Computed values

PET-OMat-S (machine-learned potential) run on TiCrRu5Ir (Amm2), at 16 GPa finished: lowest ω_opt(Γ) (< 0 if imaginary) = 111.9 cm⁻¹
r2SCAN+rVV10 run on ZnGeO₃(0001)/cubic GeTe(111) finished: separation work = 0.587 J/m2, minimum distance across the interface d_min = 2.04 Å, interfacial dipole = -0.618 eV
r2SCAN+U run on LaCrTiO₆ (P3̄1c) finished: per-atom electron population of the occupied La(5d) states = 1.0, occupied La 5d band center relative to the valence band maximum = -3.35 eV, per-atom electron population of the occupied La(4f) states = 0.2, occupied La 4f band center relative to the valence band maximum = -2.25 eV, per-atom electron population of the occupied Cr(3d) states = 3.8, occupied Cr 3d band center relative to the valence band maximum = -3.98 eV
HSE06 run on Ca₃AlN (Pm3̄m) finished: average volume per atom = 23.6 Å^3/atom
r2SCAN + SOC run on SrBiO2(NO3) (Cm), electrons finished: maximum power factor divided by relaxation time at 300 K = 6.6 ×10¹⁰ W/(m K² s), maximum power factor divided by relaxation time at 600 K = 9.4 ×10¹⁰ W/(m K² s), maximum power factor divided by relaxation time at 900 K = 8.8 ×10¹⁰ W/(m K² s)
r2SCAN+rVV10 run on Gd(SH)₂Cl (P2₁/m) finished: m*h,b = 0.57 mₑ, hole effective mass along a direction 8° from [101̄] = 1.3 mₑ, hole effective mass along a direction 10° from [101] = 2.2 mₑ
r²SCAN run on Ba4AgAuO6 (Cmcm) finished: electron effective mass = 1.90 mₑ
HSE06 run on rutile hafnium oxide, substitutional scandium on the hafnium site (remark: further charges may be stable) finished: (+1/-1) charge transition level above the VBM = 0.32 eV, (+1/-1) charge transition level below the CBM = 5.31 eV